First-principles data

We ran r2SCAN shifted to the HSE06 gap on Sc2InPuO8 (Cmmm) and found that its refractive index along the a axis at 589 nm is 2.48, its refractive index for 589 nm light polarised parallel to the b-axis is 2.34 and its n (E ∥ c, λ = 589 nm) is 2.53.
We ran r2SCAN+U shifted to the HSE06 gap on rhombohedral PbMn<sub>3</sub>(CO<sub>3</sub>)<sub>4</sub> (R32) and found that its refractive index perpendicular to the c axis at 589 nm is 1.89 and its n (E ∥ c, λ = 589 nm) is 1.68.